DFT results

Compound; Symmetry; Functional; Remark; Formation enthalpy [eV/atom]
Sn2Ti5Si; I4/mcm, No. 140; DFT-PBEsol; -; -0.58
Ru3Ta2Ti; P4/mmm, No. 123; DFT (LDA); doubtful: it includes the strain energy of another functional's geometry; -0.42
Be2Sr2LiN3; C2/c, No. 15; DFT-PBE; -; -0.79
beta-Cu4BaS3; -; DFT-r2SCAN; -; -0.79